Simulation summary

formula  symmetry  functional  remark  static dielectric constant κ
Zn2In2O5 (zinc indium oxide)  R3m, no. 160  r²SCAN  -  14.0
Ba3Sr2Si2N6  C2/c, no. 15  r²SCAN  -  18.9
TiPd2O6 (titanium palladium oxide)  P-31m, no. 162  r²SCAN  doubtful  42.3
dipotassium nickel tetrafluoride  I4/mmm, no. 139  r2SCAN+U and HSE06  -  6.0